DFT results

Rb6Ge2O7 [P2_1/c] by r2SCAN → energy above hull 0.0 meV/atom, cohesive energy 3.98 eV/atom, density 4.18 g/cm³
Na3AlP2O8 [C2/m] by HSE06 → theoretical least direct gap 7.12 eV, theoretical band gap with spin-orbit coupling 6.73 eV
RuCaO4 [Pbcn] by r2SCAN → bulk over shear modulus 3.89, longitudinal sound speed 5.16 km/s, transverse sound speed 2.26 km/s, mean sound speed 2.55 km/s, Debye temperature 322 K, minimum lattice thermal conductivity 0.97 W/(m K)
Zn5AuLa2 [Cmcm] by r2SCAN → unscreened plasma energy of free electrons 3.35 eV, least unscreened plasma energy over polarisations 2.49 eV, lowest plasmon 12.41 eV, plasmonic quality −ε1/ε2 at 633 nm 0.43, sunlight absorbed by an opaque piece 34 %, daylight through a 10 nm film 27 %
Tc2O2F3 [C2/c] by r2SCAN → net moment 0.00 μB per atom
Fe6La12Ge [Im-3] by r2SCAN → nearest neighbours (Fe–Fe) 2.22 Å, nearest neighbours (La–Fe) 2.91 Å, nearest neighbours (La–Ge) 3.62 Å
Y3Ir2PdIn2Sn [Amm2], (011) surface, ending in YPdIn over Sn by r2SCAN → work function 3.66 eV
Pb2TeCl2 [R-3m] by vdW-DF3-opt2 → energy of formation -0.91 eV per atom
Li2TeSeO6F2 [Cm] by HSE06+D3(BJ) → energy of formation -1.32 eV per atom
Ta4ScS8 [P6_3/mmc] by r2SCAN → plasma frequency 2.08 eV, rms Fermi velocity 3.08 ×10⁵ m/s, resistivity times mean free path 36.8 ×10⁻¹⁶ Ω m², lowest plasma frequency 1.14 eV, highest plasma frequency 2.42 eV, resistivity times mean free path along best axis 28.3 ×10⁻¹⁶ Ω m²
V6Mo5Cr [Cmmm] by r2SCAN → energy of formation -0.09 eV per atom
MoYO3 [Pnma] by r2SCAN+U → field gradient Vzz (Y) -10.3 ×10²¹ V/m², field gradient's asymmetry (Y) 0.58, field gradient Vzz (Mo) 2.26 ×10²¹ V/m², field gradient's asymmetry (Mo) 0.16, quadrupole coupling size (Mo) 1.20 MHz, highest NQR line (Mo) 0.359 MHz
V2O5 [C2/m] by r2SCAN → electron Frohlich coupling 2.75, electron polaron binding 259 meV, hole Frohlich coupling 3.34, hole polaron binding 326 meV, mean longitudinal polar phonon 92 meV
Ca3Mg7Zn4 [C2/m] by r2SCAN → elastic constant (C46) 2.3 GPa
InHg4Br [P-1] by r2SCAN → sunlight absorbed by an opaque piece 51 %, daylight through a 10 nm film 23 %, width of hyperbolic range 0.00 eV, mean interband ε2 from 800 to 2500 nm 14
CrYSr3O6 [R-3c] by r2SCAN+U → bulk modulus 116 GPa
α-bismuth oxide [P2_1/c], Bi_i center by r2SCAN with HSE06 band edges → unpaired electrons (charge +3) 0.00, unpaired electrons (charge +2) 1, unpaired electrons (charge +1) 0.00, unpaired electrons (charge -1) 0.00
PdNiBeO4 [Imma] by r2SCAN+U → hole mass (along a) 0.85 m_e, hole mass (along b) 5.5 m_e
PdS2O8 [C2/m], temp. 600 K by r2SCAN+rVV10 → isochoric heat capacity 2.77 MJ/(m³ K)
Fe2CdI8 [C2/m] by r2SCAN+U+rVV10 → electron density of states mass 3.6 m_e, effective density of conduction states at 300 K 1.7e+20 per cm³, distance to the next conduction band of its spin 0.03 eV, hole mass 3.0 m_e, hole density of states mass 3.9 m_e, effective density of valence states at 300 K 2e+20 per cm³
BiY3Tl4Se8 [R-3m] by r2SCAN+rVV10 → electrons per atom (filled shells, Bi 6p) 2.2, electrons per atom (filled shells, Se 4p) 4.7, band centre from the valence band top (filled shells, Se 4p) -2.62 eV
Cd3SiAs6 [Pnn2] by r2SCAN+rVV10 → energy of formation -0.08 eV per atom
PtTa8 [I4/mmm] by r2SCAN → bulk modulus 219 GPa
SnZn2Ba [R-3m] by rev-vdW-DF2 → volume 28.2 Å³ per atom
Al3CuNd [I4mm] by r2SCAN → interband ε2 (3 eV) 16, interband ε2 (5 eV) 7.4
calcium diantimonide (CaSb2) [Cmcm] by r2SCAN+rVV10 → volume 28.1 Å³ per atom
LiAgBeSiS4 [Pc] by r2SCANh → theoretical least direct gap 4.31 eV, theoretical band gap with spin-orbit coupling 4.11 eV, density 3.13 g/cm³, energy above competing phases 5 meV/atom
Au2Pt3 [P-3m1], Cd_Au center, 1 in every 14 substituted by r2SCAN+SOC → density of states within about 0.4 eV of the Fermi level 0.795 states/eV per atom
FeCo3Sb12 [R-3] by r2SCAN (remark: metallic, and in good metals electrons carry most of the heat) → bulk over shear modulus 1.40, longitudinal sound speed 4.79 km/s, transverse sound speed 2.89 km/s, mean sound speed 3.20 km/s, Debye temperature 333 K, minimum lattice thermal conductivity 0.72 W/(m K)
Ti2NbVO8 [P2/m], +1.5% biaxial strain in the (001) plane by MACE-MPA-0 (machine-learned potential) → volume 11.4 Å³ per atom
InGa4As2Sb3 [R3m], Ge substituting for Sb (site 3 of 3), 1 in 9 by HSE06 (remark: doubtful: it includes the strain energy of another functional's geometry) → substitution energy 0.93 eV
Ag3NiBa2Si2 [P3m1] by MACE-MPA-0 (machine-learned potential) → energy of formation -0.19 eV per atom